{"compound": "LaPdIn", "space_group": "P-62m", "method": "DFT (r2SCAN)", "vibrational entropy (50 K) [J/(mol K)]": 24.3, "vibrational entropy (100 K) [J/(mol K)]": 61.8, "vibrational entropy (200 K) [J/(mol K)]": 109.2, "vibrational entropy (298 K) [J/(mol K)]": 138.3, "vibrational entropy (600 K) [J/(mol K)]": 190.2, "vibrational entropy (1000 K) [J/(mol K)]": 228.3}
{"compound": "V5Mn", "space_group": "Cmmm", "method": "DFT (r2SCAN)", "energy above hull [meV/atom]": 14, "cohesive energy [eV/atom]": 4.49, "states at Fermi level [per eV per atom]": 1.03, "unenhanced Sommerfeld coefficient [mJ/(mol K²)]": 14.58, "density [g/cm³]": 6.57}
{"compound": "ordered TiGe0.5Si1.5", "space_group": "Pmmn", "method": "DFT (r2SCAN)", "specific heat at 300 K [J/(g K)]": 0.527, "electrons part of heat capacity [J/(mol K)]": 0.6}
{"compound": "Sr2PdIrO6", "space_group": "C2/m", "method": "DFT (r2SCAN)", "isochoric heat capacity (50 K) [J/(mol K)]": 39, "isochoric heat capacity (100 K) [J/(mol K)]": 95, "isochoric heat capacity (200 K) [J/(mol K)]": 164, "isochoric heat capacity (298 K) [J/(mol K)]": 199, "isochoric heat capacity (600 K) [J/(mol K)]": 234, "isochoric heat capacity (1000 K) [J/(mol K)]": 244}
{"compound": "Ti3NbN4", "space_group": "I4/mmm", "method": "r²SCAN, harmonic", "ratio of the lowest phonon gap's upper edge to its lower (1 if there is no gap) by r2SCAN": 1.73, "zero-point energy by r2SCAN [meV per atom]": 68.3, "vibrational entropy at 298 K by r2SCAN [J/(mol K)]": 137.6}
{"compound": "TiIrAl2", "space_group": "Cmmm", "method": "PBEsol+DMFT", "electronic heat capacity coefficient γ [mJ/(mol K²)]": 8.912}
{"compound": "dihafnium nitride (Hf2N)", "space_group": "P42/mnm", "method": "PBEsol, harmonic", "ratio of the lowest phonon gap's upper edge to its lower (1 if there is no gap) by PBEsol": 2.2, "zero-point energy by PBEsol [meV per atom]": 49.2, "vibrational entropy at 298 K by PBEsol [J/(mol K)]": 82.2}
{"compound": "Ba2AuP", "space_group": "Fm-3m", "method": "r²SCAN+rVV10", "vibrational entropy (50 K) [J/(mol K)]": 44.0, "vibrational entropy (100 K) [J/(mol K)]": 94.8, "vibrational entropy (200 K) [J/(mol K)]": 158.0, "vibrational entropy (298 K) [J/(mol K)]": 196.4, "vibrational entropy (600 K) [J/(mol K)]": 265.6, "vibrational entropy (1000 K) [J/(mol K)]": 316.4}